| Crystal | Symmetry | System | expt. | Functional | Remark | Result |
|---|---|---|---|---|---|---|
| barium cadmium oxide (BaCdO2) | P3121, no. 152 | - | - | r²SCAN | - | highest zone-centre vibration of the computed cell 551.4 cm⁻¹ |
| Ba2FeO5 | I4mm | spins parallel | - | SOGGA | doubtful: the average over energy may be far from the value at the Fermi level itself, and can even change the other way | density of states within about 0.4 eV of the Fermi level 0.459 states/eV per atom |
| cubic perovskite BaZrO3 | - | - | density 6.26 g/cm³ (cubic, theoretical density) | r²SCAN | - | density 6.18 g/cm³; energy above competing phases -52 meV/atom; cohesive energy 6.85 eV/atom |
| LuMoO4Cl | P-1, no. 2 | -1% biaxial strain parallel to (001) | - | r²SCAN | - | lowest optical phonon at the zone centre (negative if imaginary) 62.68 cm⁻¹; mean electronic relative permittivity 3.636; long-wavelength refractive index (mean over directions) 1.907 |